CaHo2ZrN4 [Fmm2] by r2SCAN -> max. k_t² 21.8 %, piezoelectric charge coefficient d_33 along the direction of its maximum 35.6 pC/N, largest e_33 over all crystal orientations 4.74 C m⁻², max. clamped-film piezoelectric constant e31,f 4.83 C m⁻², piezoelectric voltage coefficient g_33 along the direction of its maximum 62.7 mV m/N, (e31,f²/ε)_max 43.3 GPa